Ti8In in No. 139
functional: r2SCAN meta-GGA
largest on-site spin moment (sphere-integrated): 0.42 μ_B

Nb2VTe4 in C2/m
functional: r2SCAN meta-GGA
largest on-site spin moment (sphere-integrated): 2.31 μ_B

Cu9Ti2O6(B2O5)2(BO3)2 in No. 2
functional: r2SCAN+U
largest on-site spin moment (sphere-integrated): 0.72 μ_B

U5Mo10B24 in No. 59
functional: r2SCAN meta-GGA
largest on-site spin moment (sphere-integrated): 1.61 μ_B
energy difference E_non-AM − E_AM between the most stable non-altermagnetic and altermagnetic orders: -20 meV per magnetic atom

V3Rh4Zn in No. 51
functional: r2SCAN meta-GGA
largest on-site spin moment (sphere-integrated): 1.33 μ_B

Ba2MnNbO6 in C2/c
functional: r2SCAN+U
largest on-site spin moment (sphere-integrated): 3.39 μ_B
energy difference E_non-AM − E_AM between the most stable non-altermagnetic and altermagnetic orders: -19 meV per magnetic atom

Eu2Os3B5 in C2
functional: r2SCAN meta-GGA
largest on-site spin moment (sphere-integrated): 6.61 μ_B
energy difference E_non-AM − E_AM between the most stable non-altermagnetic and altermagnetic orders: -22 meV per magnetic atom

Mg2FeWO6 in No. 1
functional: r2SCAN+U
largest on-site spin moment (sphere-integrated): 3.36 μ_B

V2Te3 in No. 12
functional: r2SCAN+rVV10
largest on-site spin moment (sphere-integrated): 2.19 μ_B

Fe3Rh2Pt in No. 123
functional: r2SCAN meta-GGA
largest on-site spin moment (sphere-integrated): 3.35 μ_B

Ti2IrAu in No. 123
functional: r2SCAN meta-GGA
largest on-site spin moment (sphere-integrated): 0.54 μ_B

Na2CaPaS4 in P2/m
functional: r2SCAN meta-GGA
largest on-site spin moment (sphere-integrated): 0.92 μ_B

TlFePuO6 in No. 15
functional: r2SCAN+U
largest on-site spin moment (sphere-integrated): 3.92 μ_B

Zr2Ti4In3 in No. 12
functional: r2SCAN meta-GGA
largest on-site spin moment (sphere-integrated): 0.83 μ_B

Na3Pb2US6 in C2/m
functional: r2SCAN meta-GGA
largest on-site spin moment (sphere-integrated): 1.21 μ_B

Cs2KCrH6 in No. 225
functional: r2SCAN meta-GGA
largest on-site spin moment (sphere-integrated): 2.21 μ_B

Ce4Co2Sn5 in No. 12
functional: r2SCAN meta-GGA
largest on-site spin moment (sphere-integrated): 1.44 μ_B

NbV2Sn in P4/mmm
functional: r2SCAN meta-GGA
largest on-site spin moment (sphere-integrated): 1.50 μ_B
energy difference E_non-AM − E_AM between the most stable non-altermagnetic and altermagnetic orders: -56 meV per magnetic atom

MgFeGe4 in No. 140
functional: r2SCAN meta-GGA
largest on-site spin moment (sphere-integrated): 1.13 μ_B